BLYP run on zirconium platinum arsenide Zr₃Pt₄As₄ (I-42m, no. 121), on the lattice of Zr3Pt4Sb4 (remark: doubtful: the gap is so narrow that the bands may be crossed or inverted) finished: calculated E_gap = 0.10 eV
r2SCAN+rVV10 run on glassy Si:H (9 at.% H, 2.272 g/cm3) (remark: a learned potential made the glass; this method failed its lab check; its conductivities tend to be low) finished: Allen-Feldman thermal conductivity at 100 K = 0.446 W m-1 K-1, Allen-Feldman thermal conductivity at 150 K = 0.580 W m-1 K-1, Allen-Feldman thermal conductivity at 200 K = 0.657 W m-1 K-1, Allen-Feldman thermal conductivity at 250 K = 0.702 W m-1 K-1, Allen-Feldman thermal conductivity at 400 K = 0.760 W m-1 K-1, Allen-Feldman thermal conductivity at 500 K = 0.776 W m-1 K-1
r²SCAN run on Rh3PtSn2 (Pmc21) finished: formation energy from the elements = -0.39 eV/atom
r2SCAN+U and HSE06 run on FeMgP₂O₇ (P-1, no. 2) finished: electronic part of the relative permittivity (εel) = 2.78, ionic dielectric constant = 4.31, RI = 1.67, linear birefringence = 0.033, electronic zero-frequency reflectivity R(0) = 0.062, electronic polarizability = 10.8 Å³ per formula unit